Simulation summary

- Zr2SiSe6 (P21/c): r2SCAN+rVV10 conventional cell volume 934.2 Å³, number of atoms in the cell 36
- As₂TeSe₂ (R3m): r2SCAN meta-GGA cell volume V (hexagonal axes, 15 atoms) 385.4 Å³
- LiSc₂O₃ (Cmcm): r2SCAN meta-GGA unit cell volume 245.3 Å³, number of formula units Z 4
- VMoO5 (P4/n): vdW-DF-cx unit cell volume 186.5 Å³, number of atoms in the cell 14
- In₇N₃Sb₂As₂ (P1): r2SCAN meta-GGA conventional cell volume 326.5 Å³, number of atoms in the cell 14, volume per atom 23.32 Å³
- MnGaAlTe₃Se (Pmn2₁): r2SCANh conventional cell volume 424.3 Å³, number of atoms in the cell 14
- MgAg2HfTe4 (I-42m): DFT (PBEsol) cell volume 517.5 Å³, number of formula units Z 2
- YNbO₄ (P4̄m2): MACE-MPA-0 (machine-learned potential) cell volume V 70.76 Å³, number of formula units Z 1
- BaBe₂ZnB₂O₆F₂ (P3̄): DFT (PBEsol) volume of the conventional unit cell (Z = 1) 139.4 Å³
- ordered CdS₀.₅Te₀.₅ (P3m1): DFT (PBEsol) cell volume V (4 atoms) 117.2 Å³, volume per atom 29.30 Å³
- Mg2Pd3Ag (P-3m1): r2SCAN meta-GGA unit cell volume 94.38 Å³, number of formula units Z 1, volume per atom 15.73 Å³
- BaNbS₃ (Pm3̄m): DFT (PBEsol) cell volume V 112.1 Å³, number of atoms in the cell 5